AlYO3 in P21/m; r²SCAN; unit cell volume: 137.6 Å³; number of formula units Z: 2
Si4GeSn3 in Cm; r2SCAN+rVV10; unit cell volume: 406.9 Å³; number of atoms in the cell: 16
rhombohedral Ga3AlO6 in No. 146; GGA-PBE; unit cell volume (hexagonal axes): 292.5 Å³; number of formula units Z: 3; volume per atom: 9.751 Å³
monoclinic C13H8F2N4S in No. 15; r2SCAN+rVV10; unit cell volume (Z = 4): 1229 Å³
tetragonal YCsSe4 in No. 125; r²SCAN; unit cell volume (Z = 2): 358.0 Å³; volume per atom: 29.83 Å³
tetragonal GaZnPdPt in No. 99; LDA; unit cell volume: 54.95 Å³; number of atoms in the cell: 4
NiGaF6 in P-1; r2SCAN+U; unit cell volume: 88.40 Å³; number of atoms in the cell: 8; volume per atom: 11.05 Å³
orthorhombic ordered W0.25Mo0.75Se2 in No. 25; rev-vdW-DF2; unit cell volume (12 atoms): 246.3 Å³